First-principles data

InAl2P2As (P3m1)
functional: GGA-PBEsol
compression modulus: 74 GPa